Calculated properties

According to r2SCAN+rVV10, Cu(001) on TiSi2(111) (C49 structure) has a spacing of 1.59 Å.
According to r2SCAN+rVV10, K(110) on top of VC(110) has a spacing of 2.38 Å.
At the r2SCAN+rVV10 level, Au(111) on top of TeO2(100) shows a spacing of 2.88 Å.
According to r2SCAN+rVV10, W(110) on CaTiO3(100) (orthorhombic perovskite structure) has a spacing of 1.44 Å.
According to r2SCAN+rVV10, W(110) on Re-ended ReB2(0001) (rhenium diboride structure) has a spacing of 2.29 Å.
At the r2SCAN+rVV10 level, Ni(111) on C(0001) (graphite structure) shows a spacing of 3.13 Å.
At the r2SCAN+rVV10 level, monolayer antimonene on TaN(100) (remark: the sheet didn't stay whole) shows a spacing of 2.771 Å, a work function of the contact of 3.143 eV and a change of vacuum level on adding the sheet of 0.871 eV.
According to r2SCAN+rVV10, Sc(0001) on top of LaOBr(001) has a spacing of 2.23 Å.